Compound; Symmetry; Theory; Result
trigonal V2TeO8; P-3, #147; r2SCAN+U+rVV10; "unit cell volume (Z = 1) 154.9 Å³; volume per atom 14.08 Å³"
tetragonal CaCo2Ge2; I4/mmm, #139; PET-MAD-S 1.6 (machine-learned potential); unit cell volume (Z = 2) 160.2 Å³
hexagonal Ca2PdSiC6; P-6m2, #187; DFT (PBEsol); "unit cell volume 133.8 Å³; number of atoms in the cell 10"
tetragonal BeCdSnO4; I-4, #82; HSE06 hybrid DFT; "unit cell volume 189.0 Å³; number of formula units Z 2"
Ru4Ni3PtAl8; I4/mmm; SevenNet-l3i5 (machine-learned potential); unit cell volume (32 atoms) 420.8 Å³
orthorhombic RuCr2MoN4; Pmm2, #25; DFT (PBEsol); "unit cell volume 71.29 Å³; number of formula units Z 1"
BaMg2AgAl; I4mm; r2SCAN meta-GGA; "unit cell volume (Z = 2) 271.0 Å³; volume per atom 27.10 Å³"
Ca2FeCo2Ge5; Ibam; r2SCAN meta-GGA; "unit cell volume (Z = 4) 661.2 Å³; volume per atom 16.53 Å³"
hexagonal Tm3GdCo14B6; P6/mmm, #191; PBE+U; "unit cell volume (Z = 1) 275.8 Å³; volume per atom 11.49 Å³"
monoclinic InGa3N4; Pm, #6; GFN1-xTB (tight binding); "unit cell volume 111.2 Å³; number of formula units Z 1"
tetragonal NaTe; I4/mcm, #140; r2SCAN meta-GGA; unit cell volume (32 atoms) 937.6 Å³
tetragonal Nb3Te2; I4/mmm, #139; vdW-DF3-opt2; unit cell volume (10 atoms) 223.1 Å³
tetragonal Li4BeP2; P-4m2, #115; LAK; unit cell volume (7 atoms) 88.97 Å³
monoclinic Sr2CoRh; P2/m, #10; r2SCAN meta-GGA; "unit cell volume 248.2 Å³; number of atoms in the cell 8"
tetragonal CdF2; P42/mnm, #136; r2SCAN+rVV10; "unit cell volume 90.36 Å³; number of formula units Z 2"
hexagonal Y4P2Se3; P-6m2, #187; r2SCAN meta-GGA; unit cell volume (9 atoms) 243.6 Å³
rhombohedral Ta2V2C3; R3m, #160; DFT (PBEsol); "unit cell volume (hexagonal axes, 21 atoms) 229.0 Å³; volume per atom 10.90 Å³"
monoclinic ordered Zr0.5Ti0.5Ni2Te3; Pm, #6; BEEF-vdW; unit cell volume (12 atoms) 294.4 Å³
rhombohedral SrSiO3; R-3c, #167; r2SCAN meta-GGA; unit cell volume (hexagonal axes, Z = 18) 1328 Å³
Rb5AuOBr2; Cmcm; r2SCAN+rVV10; "unit cell volume 1239 Å³; number of formula units Z 4"
orthorhombic BaSi2; Pnma; DFT (PBEsol); "unit cell volume 665.7 Å³; number of atoms in the cell 24"
rutile RuO2; -; PET-OMat-S (machine-learned potential); "unit cell volume 63.68 Å³; number of atoms in the cell 6; volume per atom 10.61 Å³"
Tb2MnGa6; Fm-3m; r2SCAN meta-GGA; unit cell volume (36 atoms) 663.1 Å³
monoclinic AlMoO4; C2/m, #12; r2SCAN meta-GGA; "unit cell volume 236.2 Å³; number of formula units Z 4"